Compound, Symmetry, Theory, Result
chalcopyrite cadmium tin phosphide, -, r2SCAN+rVV10, ⟨V_Bader⟩(Cd) 21.8 Å³; ⟨V_Bader⟩(Sn) 22.3 Å³; ⟨V_Bader⟩(P) 28.4 Å³
BaSb2Cl12, P1, r2SCAN+rVV10, ⟨V_Bader⟩(Ba) 27.3 Å³; ⟨V_Bader⟩(Sb) 12.4 Å³; ⟨V_Bader⟩(Cl) 30.5 Å³